Calculations on 193Ir Mössbauer spectroscopy of tetragonal ScIr4CuGa2 (P4/mmm, #123) with r2SCAN yield an Ir Mössbauer isomer shift with respect to iridium metal of -0.81 mm/s.
With r2SCAN, we obtain for 193Ir Mössbauer spectroscopy of irarsite (IrAsS) (P2_13, #198) an Ir Mössbauer isomer shift with respect to iridium metal of -0.41 mm/s.
With r2SCAN, we obtain for 193Ir Mössbauer spectroscopy of tetragonal BaZrIr (P4/nmm, #129) an Ir Mössbauer isomer shift with respect to iridium metal of 2.58 mm/s.
With r2SCAN, we obtain for 193Ir Mössbauer spectroscopy of tetragonal Rh5IrPt2 (I4/mmm, #139) an Ir Mössbauer isomer shift with respect to iridium metal of 0.76 mm/s.
Calculations on 193Ir Mössbauer spectroscopy of orthorhombic Sc2Rh5Ir (Pbam, #55) with r2SCAN yield an Ir Mössbauer isomer shift with respect to iridium metal of 1.07 mm/s.
With r²SCAN+rVV10, we obtain for 193Ir Mössbauer spectroscopy of monoclinic SnIrS3 (P2_1/m, #11) an Ir Mössbauer isomer shift with respect to iridium metal of -0.68 mm/s.
With r2SCAN, we obtain for 193Ir Mössbauer spectroscopy of hexagonal Ti2IrPdAl2 (P-6m2, #187) an Ir Mössbauer isomer shift with respect to iridium metal of 1.00 mm/s.
Calculations on 193Ir Mössbauer spectroscopy of monoclinic Mg8IrGa2 (C2/m, #12) with r2SCAN yield an Ir Mössbauer isomer shift with respect to iridium metal of 0.56 mm/s.
Calculations on 193Ir Mössbauer spectroscopy of orthorhombic V2IrPd (Pmmn, #59) with r2SCAN yield an Ir Mössbauer isomer shift with respect to iridium metal of 1.55 mm/s.
Calculations on 193Ir Mössbauer spectroscopy of tetragonal Zr2Co2Ir2ZnIn (P-4m2, #115) with r2SCAN yield an Ir Mössbauer isomer shift with respect to iridium metal of 0.75 mm/s.
With r2SCAN, we obtain for 193Ir Mössbauer spectroscopy of orthorhombic Ti6Mn5Ir (Immm, #71) an Ir Mössbauer isomer shift with respect to iridium metal of 2.03 mm/s.
With r2SCAN, we obtain for the 193Ir Mössbauer spectrum of La3IrAu (P-1) an Ir Mössbauer isomer shift with respect to iridium metal of 2.97 mm/s.
With r2SCAN, we obtain for 193Ir Mössbauer spectroscopy of orthorhombic VWCoIr (Pmmm, #47) an Ir Mössbauer isomer shift with respect to iridium metal of 1.66 mm/s.
With r2SCAN, we obtain for 193Ir Mössbauer spectroscopy of orthorhombic SrIrSi2 (Cmcm, #63) an Ir Mössbauer isomer shift with respect to iridium metal of 1.10 mm/s.
With r2SCAN, we obtain for 193Ir Mössbauer spectroscopy of orthorhombic IrAgB (Fdd2, #43) an Ir Mössbauer isomer shift with respect to iridium metal of 0.01 mm/s.
With r2SCAN, we obtain for the 193Ir Mössbauer spectrum of Ta4W3Ir (Pmmm) an Ir Mössbauer isomer shift with respect to iridium metal of 1.30 mm/s.